At the GFN1-xTB (tight binding) level, MoSSe (Cm) (remark: doubtful: it relaxed to a cell whose proportions differ from the given one's by over 8%) shows a volume of the conventional unit cell of 457.0 Å³ and a number of atoms in the cell of 24.
According to GGA-PBEsol, Ag₂ScAlS₂Te₂ (C2) has a volume of the conventional unit cell (16 atoms) of 415.8 Å³.
At the GGA-PBEsol level, the titanium molybdenum carbide Ti₂Mo₂C₃ (R3̄m) shows a volume of the conventional unit cell (hexagonal axes, 21 atoms) of 235.5 Å³.
At the r2SCAN meta-GGA level, NaIn2 (F-43m) shows a volume of the conventional unit cell of 343.4 Å³ and a number of formula units Z of 4.
According to r²SCAN+rVV10, Sc₃SiTe₂ (C2/m) has a volume of the conventional unit cell (Z = 4) of 567.6 Å³.
At the r²SCAN+rVV10 level, RbPt4Sb2 (Cmmm) shows a volume of the conventional unit cell of 324.8 Å³ and a number of formula units Z of 2.
At the r2SCAN meta-GGA level, LuSb2O4Cl (P4/mmm) shows a volume of the conventional unit cell of 122.8 Å³, a number of formula units Z of 1 and a volume per atom of 15.34 Å³.
At the r²SCAN+D4 level, As3PTeS4 (P-1) shows a volume of the conventional unit cell of 489.1 Å³, a number of formula units Z of 2 and a volume per atom of 27.17 Å³.
According to GGA-PBEsol, the potassium indium silver fluoride KInAg₂F₄ (Pm) has a volume of the conventional unit cell (8 atoms) of 130.2 Å³.
At the GGA-PBEsol level, α-cristobalite silicon dioxide shows a volume of the conventional unit cell (12 atoms) of 179.1 Å³ and a volume per atom of 14.93 Å³.
At the PET-OMAD-S (machine-learned potential) level, the titanium niobium molybdenum silicide Ti₂NbMoSi₄ (Pmm2) shows a volume of the conventional unit cell of 117.3 Å³ and a number of formula units Z of 1.
At the GFN1-xTB (tight binding) level, B₇N₅P₂ (I4̄m2) shows a volume of the conventional unit cell (28 atoms) of 210.0 Å³ and a volume per atom of 7.501 Å³.
According to r2SCAN meta-GGA, the strontium gallium germanide Sr₃Ga₂Ge₃ (Cmcm) has a volume of the conventional unit cell (32 atoms) of 813.1 Å³.
According to r2SCAN meta-GGA, intermetallic ScZr₃Ti₂ (P6̄2m) has a volume of the conventional unit cell (6 atoms) of 130.7 Å³ and a volume per atom of 21.79 Å³.
According to DFT-LDA, ordered Al₀.₅Ga₀.₅N (P4/mmm) has a volume of the conventional unit cell (4 atoms) of 34.69 Å³ and a volume per atom of 8.672 Å³.
According to r2SCAN meta-GGA, the lanthanum platinum gallium arsenide La₂Pt₄Ga₃As (P4̄m2) has a volume of the conventional unit cell (10 atoms) of 196.1 Å³.